DFT results

In₃TeSeS₂ (P1) was studied in PET-MAD-S 1.6 (machine-learned potential), where its volume of the unit cell equals 177.6 Å³ and its number of formula units Z equals 1.

Within DFT (r2SCAN), Cu2CdHfS4 (I-4) is found to have a volume of the unit cell (Z = 2) of 336.8 Å³.

NSe₂Br₃ (Fmm2) was studied in r2SCAN+D4, where its volume of the unit cell (Z = 4) equals 707.5 Å³.

V₂ICl₅ (P1) was studied in r2SCAN+U+rVV10, where its volume of the unit cell equals 212.4 Å³ and its number of formula units Z equals 1.